Simulation summary

WSnS4 (P-6m2) by PBE+D3(BJ) -> volume of the unit cell 116.9 Å³, number of formula units Z 1
orthorhombic Rb<sub>2</sub>In<sub>4</sub>IClBr<sub>4</sub> (Cmmm) by r2SCAN0 -> volume of the unit cell 939.0 Å³, number of formula units Z 2
MgCu2SiS2Se2 (Fmm2) by optPBE-vdW -> volume of the unit cell 671.7 Å³, number of formula units Z 4, volume per atom 20.99 Å³
tetragonal Co<sub>2</sub>NiAg (I4/mmm) by r²SCAN -> volume of the unit cell (Z = 2) 99.50 Å³, volume per atom 12.44 Å³
Nb2PtAl3 (P63/mmc) by LDA -> volume of the unit cell 181.6 Å³, number of atoms in the cell 12
cubic ZnTe (F-43m) by Stillinger-Weber (force field) -> volume of the unit cell (8 atoms) 227.1 Å³
hexagonal Zn<sub>9</sub>Te<sub>2</sub>SeC<sub>9</sub> (P-62m) by SevenNet-l3i5 (machine-learned potential) -> volume of the unit cell 296.9 Å³, number of formula units Z 1, volume per atom 14.14 Å³
monoclinic MgWO<sub>4</sub> (C2) by GGA-PBE -> volume of the unit cell (Z = 6) 981.7 Å³, volume per atom 27.27 Å³
tetragonal ordered TiFeCoSn<sub>0.5</sub>Ge<sub>0.5</sub> (P4mm) by r²SCAN -> volume of the unit cell (8 atoms) 105.0 Å³
orthorhombic Be<sub>2</sub>Cd<sub>3</sub>SSe<sub>4</sub> (Imm2) by GGA-PBEsol -> volume of the unit cell (Z = 2) 449.4 Å³
monoclinic FeP<sub>2</sub>O<sub>6</sub> (C2/c) by r2SCAN+U -> volume of the unit cell 421.6 Å³, number of formula units Z 4
Sb(SO4)Cl (P-1) by r2SCAN+rVV10 -> volume of the unit cell (14 atoms) 246.8 Å³
trigonal Cu<sub>3</sub>Rh<sub>2</sub>Pt (P3m1) by LDA -> volume of the unit cell 75.65 Å³, number of atoms in the cell 6, volume per atom 12.61 Å³
Fe2Ni (C2/m) by HSE12s (remark: doubtful) -> volume of the unit cell 76.09 Å³, number of formula units Z 2
tetragonal CoNi<sub>2</sub>Zn (P4/mmm) by GGA-PBEsol -> volume of the unit cell (4 atoms) 43.76 Å³
monoclinic KTl<sub>2</sub>YCl<sub>6</sub> (P2<sub>1</sub>/c) by r2SCAN+rVV10 -> volume of the unit cell 606.8 Å³, number of formula units Z 2, volume per atom 30.34 Å³
tetragonal SrTe<sub>3</sub>O<sub>8</sub> (P4<sub>2</sub>/m) by r²SCAN -> volume of the unit cell (24 atoms) 319.9 Å³
K3SeO4F (P-43m) by PET-OMat-S (machine-learned potential) -> volume of the unit cell (Z = 1) 177.3 Å³, volume per atom 19.70 Å³
orthorhombic CsPbBr<sub>3</sub> by vdW-DF-cx -> volume of the unit cell 785.2 Å³, number of atoms in the cell 20, volume per atom 39.26 Å³
tetragonal KLa<sub>4</sub>BiSe<sub>8</sub> (I-4) by r²SCAN -> volume of the unit cell (28 atoms) 768.9 Å³
dolomite-type SrB<sub>2</sub>SnO<sub>6</sub> by GGA-PBE -> volume of the unit cell (hexagonal axes, Z = 3) 370.4 Å³, volume per atom 12.35 Å³
monoclinic RbAlS<sub>2</sub> (C2/c) by r2SCAN+D4 -> volume of the unit cell 447.0 Å³, number of formula units Z 4, volume per atom 27.94 Å³
L12 Pd<sub>3</sub>Sn by PET-MAD (a learned potential that was trained on r2SCAN), at its own relaxed structure and not DFT's -> volume of the unit cell 64.20 Å³, number of atoms in the cell 4
chalcopyrite ZnGeAs2 (I-42d) by HSE06 -> volume of the unit cell 364.4 Å³, number of formula units Z 4, volume per atom 22.78 Å³
orthorhombic CsAgCuTaTe<sub>4</sub> (Pma2) by r²SCAN -> volume of the unit cell (16 atoms) 621.9 Å³
hexagonal Ti<sub>5</sub>Ta (P-62m) by PET-OMat-S (machine-learned potential) -> volume of the unit cell 104.7 Å³, number of atoms in the cell 6
KIn3Br4 (P2/c) by r2SCAN+rVV10 -> volume of the unit cell 531.7 Å³, number of formula units Z 2
orthorhombic RuAl<sub>2</sub>N<sub>3</sub> (Pmmn) by GGA-PBEsol -> volume of the unit cell 105.4 Å³, number of atoms in the cell 12
monoclinic Sc<sub>2</sub>Se<sub>3</sub> (C2/m) by PET-OMat-S (machine-learned potential) -> volume of the unit cell 488.5 Å³, number of atoms in the cell 20, volume per atom 24.42 Å³
monoclinic Ag<sub>2</sub>SeI<sub>6</sub> (C2/m) by r2SCAN+rVV10 -> volume of the unit cell (Z = 2) 647.1 Å³, volume per atom 35.95 Å³
rhombohedral Al<sub>5</sub>NP<sub>3</sub>As (R3m) by LDA -> volume of the unit cell (hexagonal axes, Z = 3) 549.8 Å³
AgCuInGaTe4 (I-4) by r2SCAN+rVV10 -> volume of the unit cell 479.4 Å³, number of formula units Z 2